Calculated properties

DFT (r2SCAN) run on Ag5 Ga6 Mg1 in C2/m finished: permittivity at 633 nm (ε1) = -27, permittivity at 633 nm (ε2) = 16
DFT (r2SCAN) run on Cu1 Ge1 Sc1 in P63mc finished: permittivity at 633 nm (ε1) = 19, permittivity at 633 nm (ε2) = 37
DFT (r2SCAN) run on Ce2 Mn1 N3 in Immm finished: permittivity at 633 nm (ε1) = 12, permittivity at 633 nm (ε2) = 10
r2SCAN+rVV10 run on As1 La4 P1 Se2 in P2/m finished: permittivity at 633 nm (ε1) = 5.0, permittivity at 633 nm (ε2) = 1.0
DFT (r2SCAN) run on In4 Pt1 Zn1 in P4/mmm finished: permittivity at 633 nm (ε1) = -13, permittivity at 633 nm (ε2) = 25
DFT (r2SCAN) run on N1 P3 Sc8 Se4 in R-3m finished: permittivity at 633 nm (ε1) = 6.7, permittivity at 633 nm (ε2) = 6.0
DFT (r2SCAN) run on Al2 Ru1 Zr6 in P-62m finished: permittivity at 633 nm (ε1) = 3.8, permittivity at 633 nm (ε2) = 20
DFT (r2SCAN) run on Mg3Pt2Sn2 in P63/mmc finished: permittivity at 633 nm (ε1) = -5.1, permittivity at 633 nm (ε2) = 18
DFT (r2SCAN) run on Mg7Rh2In2 in Immm finished: permittivity at 633 nm (ε1) = -5.0, permittivity at 633 nm (ε2) = 19
DFT (r2SCAN) run on In4 Mg3 Pd2 in C2/m finished: permittivity at 633 nm (ε1) = -15, permittivity at 633 nm (ε2) = 21
DFT (r2SCAN) run on RhTaO4 in Cmmm finished: permittivity at 633 nm (ε1) = 8.1, permittivity at 633 nm (ε2) = 2.6
DFT (r2SCAN) run on Ga2 Mg1 in Cmmm finished: permittivity at 633 nm (ε1) = -42, permittivity at 633 nm (ε2) = 25
DFT (r2SCAN) run on FeCo2 in I4/mmm finished: permittivity at 633 nm (ε1) = -6.3, permittivity at 633 nm (ε2) = 25
DFT (r2SCAN) run on Pd2 Pt2 Sn1 in C2/m finished: permittivity at 633 nm (ε1) = -8.0, permittivity at 633 nm (ε2) = 21
DFT (r2SCAN) run on Hf1 Ti2 in P6/mmm finished: permittivity at 633 nm (ε1) = 1.4, permittivity at 633 nm (ε2) = 29
DFT (r2SCAN) run on Te1 Ti2 Zr1 in Cmcm finished: permittivity at 633 nm (ε1) = 2.4, permittivity at 633 nm (ε2) = 20
DFT (r2SCAN) run on Ir2 La2 Mg3 Pt1 Y1 in Amm2 finished: permittivity at 633 nm (ε1) = -1.2, permittivity at 633 nm (ε2) = 18
DFT (r2SCAN) run on La2Rh3AuGa4 in P-4m2 finished: permittivity at 633 nm (ε1) = -1.2, permittivity at 633 nm (ε2) = 17
DFT (r2SCAN) run on BaCaMg2Sn2 in P-3m1 finished: permittivity at 633 nm (ε1) = 10, permittivity at 633 nm (ε2) = 22
DFT (r2SCAN) run on Ba3 In2 Sn9 in Immm finished: permittivity at 633 nm (ε1) = -12, permittivity at 633 nm (ε2) = 24
DFT (r2SCAN) run on Sc2AsSe in R-3m finished: permittivity at 633 nm (ε1) = 6.0, permittivity at 633 nm (ε2) = 5.0
r2SCAN+rVV10 run on Ag1 Au4 Sb3 Sr2 in P-4m2 finished: permittivity at 633 nm (ε1) = 6.1, permittivity at 633 nm (ε2) = 17
DFT (r2SCAN) run on Al3 Cu1 La3 Sn2 in P-62m finished: permittivity at 633 nm (ε1) = 1.3, permittivity at 633 nm (ε2) = 27
DFT (r2SCAN) run on Mn1 Ru2 W1 in Fm-3m finished: permittivity at 633 nm (ε1) = 25, permittivity at 633 nm (ε2) = 39
DFT (r2SCAN) run on Ga8 Rh3 Y3 in Immm finished: permittivity at 633 nm (ε1) = 1.8, permittivity at 633 nm (ε2) = 21
DFT (r2SCAN) run on Sr2Sn3Ge in Pmm2 finished: permittivity at 633 nm (ε1) = 2.2, permittivity at 633 nm (ε2) = 14
DFT (r2SCAN) run on Ca2YAg2Al7 in R-3m finished: permittivity at 633 nm (ε1) = -0.87, permittivity at 633 nm (ε2) = 24
DFT (r2SCAN) run on B2 Rh6 Sn5 in P-62m finished: permittivity at 633 nm (ε1) = 3.7, permittivity at 633 nm (ε2) = 18
DFT (r2SCAN) run on Ag2 Sc3 Zn7 in R-3m finished: permittivity at 633 nm (ε1) = -5.7, permittivity at 633 nm (ε2) = 8.5
DFT (r2SCAN) run on C1 Sc2 Si2 W2 in C2/m finished: permittivity at 633 nm (ε1) = 7.5, permittivity at 633 nm (ε2) = 19
DFT (r2SCAN) run on Ca1 Ga1 Ru1 in P4/nmm finished: permittivity at 633 nm (ε1) = 6.9, permittivity at 633 nm (ε2) = 14
DFT (r2SCAN) run on Al5 Sn1 Sr5 in P-6m2 finished: permittivity at 633 nm (ε1) = 2.0, permittivity at 633 nm (ε2) = 22